Computed values

HSE06, with r²SCAN's spin-orbit correction run on orthorhombic LaGaO3 (Pnma), wavelength: 193, thickness: 2000, diameter: 80, bias: 5, gap: HSE06, bands: semilocal finished: theoretical absorber energy bandgap (Eg) in the photodiode = 5.45 eV
HSE06, with r²SCAN's spin-orbit correction run on Y2CS (P63/mmc) finished: theoretical absorber energy bandgap (Eg) in the photodiode = 0.56 eV
HSE06, without spin-orbit coupling run on h-MgO (P63/mmc), wavelength: 213, thickness: 1000, diameter: 30, bias: 2, gap: HSE06, bands: semilocal finished: theoretical absorber energy bandgap (Eg) in the photodiode = 5.05 eV
HSE06, with r²SCAN's spin-orbit correction run on GeSiO4 (I-4) finished: theoretical absorber energy bandgap (Eg) in the photodiode = 6.80 eV
HSE06, with r²SCAN's spin-orbit correction run on LiGe2N3 (Cmc21) finished: theoretical absorber energy bandgap (Eg) in the photodiode = 4.43 eV